Computed values

Ni12PtGe3 (space group P4/mmm) / r²SCAN + spin-orbit coupling / magnetization due to electron spin 0.26 T
Na2Be2AsP (space group C2/m, no. 12) / PBEsol / volume 17.7 Å³/atom
C12H18Au2CuN6 (space group P21, no. 4) / HSE06 / largest sphere-integrated Cu moment magnitude 0.70 μB
Ag3Sn(100) [Pmmn]/TiGe2(111) [Fddd] stack / r²SCAN+rVV10 / ideal work of separation (W_sep) 1.33 J m⁻² / d_min (film–substrate) 2.52 Å / contact potential difference 0.06 eV
SrAgAsO4 (space group Imma) / r²SCAN / electric field gradient V_zz at As -9.13 ×10²¹ V/m² / EFG asymmetry parameter η at the As site 0.68 / absolute value of the nuclear quadrupole coupling constant of arsenic 68.7 MHz / highest zero-field quadrupole resonance frequency of the As nuclei 36.9 MHz
Ag2CdSnSeS3 (space group Cm, no. 8), Al_Sn center, in the growth that favours it most / r²SCAN+rVV10 with HSE06 band edges / defect formation energy of the +1 charge state for E_F at the valence band edge 1.77 eV / defect formation energy of the 0 charge state for E_F at the valence band edge 1.05 eV / defect formation energy of the -1 charge state for E_F at the valence band edge 1.11 eV
GaAlB2P4 (space group Amm2, no. 38) / HSE06 / theoretical bandgap energy 1.49 eV
BaCaPtGa (space group Amm2, no. 38) / r²SCAN / Im ε_inter at ħω = 0.5 eV 43 / Im ε_inter at ħω = 0.75 eV 36 / Im ε_inter at ħω = 1 eV 21 / Im ε_inter at ħω = 1.25 eV 14 / Im ε_inter at ħω = 1.5 eV 14 / Im ε_inter at ħω = 2 eV 14
TaCo4Ga3 (space group I4/mmm), (100) surface, 10.2 Å film / r²SCAN+rVV10 / D(E) averaged from about 0.2 eV below to about 0.2 eV above E_F 0.463 states/eV per atom / near-E_F spin polarization -8.48 % / maximum spin magnetic moment on a single atom 1.281 μB
AuGaS2 (space group Fdd2) / r²SCAN / S 3p-band center vs. VBM (occupied states) -3.15 eV
NaAl2Br8 (space group C2/m, no. 12) / r²SCAN+rVV10 / enthalpy of formation -1.18 eV atom⁻¹
ScFe2Al4 (space group I4/mmm, no. 139), Sc_Al^× center, 28-atom cell / HSE06 / D(E) averaged from about 0.4 eV below to about 0.4 eV above E_F 0.357 states/eV per atom / near-E_F spin polarization -11.07 % / net spin magnetic moment per cell 17.28 μB / maximum spin magnetic moment on a single atom 2.776 μB
Rb2TcIBr5 (space group I4mm, no. 107) / r²SCAN+rVV10 / occupation n_4p per Rb atom 6.0 / Rb 4p-band center vs. VBM (occupied states) -9.74 eV / occupation n_4d per Tc atom 5.4 / Tc 4d-band center vs. VBM (occupied states) -2.87 eV / occupation n_5p per I atom 5.3 / I 5p-band center vs. VBM (occupied states) -1.36 eV
Ag2CuAsTe4 (space group I-4), +2% biaxial strain in the (110) plane, other dimensions held / PET-OMAD-S (machine-learned potential) / lowest optical-branch frequency at the BZ center (negative for an imaginary mode) 27.54 cm⁻¹
TlAs (space group C2/m, no. 12), (1 0 0) slab / r²SCAN / γ_surf 0.11 J m⁻²
KSCN (space group Pbcm), electrons / r²SCAN + spin-orbit coupling / highest power factor normalised by the relaxation time at 300 K 13 ×10¹⁰ W/(m K² s) / highest power factor normalised by the relaxation time at 600 K 32 ×10¹⁰ W/(m K² s) / highest power factor normalised by the relaxation time at 900 K 43 ×10¹⁰ W/(m K² s)
BiSnBS4 (space group P21, no. 4), V_S center, site 2a at 0.1 0.48 0.92 / r²SCAN+rVV10 with HSE06 band edges (remark: further charges may be stable) / number of unpaired electrons in the +2 charge state 0.00 / number of unpaired electrons in the +1 charge state 1 / number of unpaired electrons in the 0 charge state 0.00
Sr2CAs2ClBr (space group Cm, no. 8), -1.5% uniaxial strain along [010] / r²SCAN (remark: without LO-TO splitting) / highest phonon wavenumber at q = 0 (without LO–TO splitting) 1122 cm⁻¹
CsSnI4 (space group Cmcm, no. 63) / r²SCAN+rVV10 / luminous transmittance T_lum for a 10 nm thin film 76 % / spectral width of the indefinite-permittivity range 0.50 eV / average imaginary part of the interband relative permittivity (800–2500 nm) 2.7
zinc telluride (space group P6422, no. 181) / r²SCAN+rVV10 / shortest Zn–Te bond length 2.68 Å
MgGe(BO3)2 (space group R-3, no. 148) / r²SCAN / electron DOS mass m_de 1.4 m0 / effective density of states in the conduction band at 300 K 4.1e+19 cm⁻³ / energy offset of the second conduction band from the first 2.30 eV / hole eff. mass 2.3 m0 / hole DOS effective mass 5.4 m0 / valence band effective density of states N_v at 300 K 3.2e+20 cm⁻³
21R-SiC (space group R3m), interstitial C, in the growth that favours it most / r²SCAN with HSE06 band edges / defect formation energy of the +2 charge state for E_F at the valence band edge 4.04 eV / defect formation energy of the +1 charge state for E_F at the valence band edge 4.83 eV / defect formation energy of the 0 charge state for E_F at the valence band edge 6.43 eV / defect formation energy of the -1 charge state for E_F at the valence band edge 9.26 eV / defect formation energy of the -2 charge state for E_F at the valence band edge 12.40 eV
Zr3RuO (space group Cmcm, no. 63) / r²SCAN / occupation n_4d per Zr atom 2.8 / DOS-weighted average of E − E_F over occupied Zr 4d states -2.17 eV / occupation n_4d per Ru atom 7.3 / DOS-weighted average of E − E_F over occupied Ru 4d states -2.63 eV / occupation n_2p per O atom 4.9 / DOS-weighted average of E − E_F over occupied O 2p states -6.93 eV
FrCuAu2S2 (space group C2/m) / r²SCAN+rVV10 / volume 28.0 Å³/atom